Computed values

## Ba3SrTa2Se9 (P-3m1)
TM results
unit-cell volume: 460.4 Å³
number of atoms in the cell: 15
volume per atom: 30.69 Å³

## ordered Sc<sub>3</sub>Au<sub>2</sub>Al<sub>0.5</sub>In<sub>0.5</sub> (I4/mmm, #139)
vdW-DF3-opt2 results
conventional cell volume: 472.6 Å³
number of atoms in the cell: 24
volume per atom: 19.69 Å³